DFT results

ordered Ga0.5Al0.5As0.5Sb0.5 in Pm by PBE → unit cell volume 215.0 Å³, number of atoms in the cell 8
RhSBr in P3m1 by BEEF-vdW → unit cell volume 68.24 Å³, number of formula units Z 1
Ga2MgTe4 in C2 by PBEsol → unit cell volume 440.3 Å³, number of atoms in the cell 14, volume per atom 31.45 Å³
layered perovskite MoSr2O4 in I4/mmm by r2SCAN+rVV10 → unit cell volume (14 atoms) 196.6 Å³
ReMo2S6 in P3m1 by PBE+D3(BJ) → unit cell volume 154.3 Å³, number of atoms in the cell 9
Cd3Y2Pb3 in P-6m2 by PBEsol → unit cell volume 218.5 Å³, number of atoms in the cell 8, volume per atom 27.31 Å³
FeCu3 in P4/mmm by PBE → unit cell volume (4 atoms) 47.85 Å³
MoZrCN in R3m by PET-MAD-S 1.6 (machine-learned potential) → unit cell volume (hexagonal axes, Z = 3) 135.9 Å³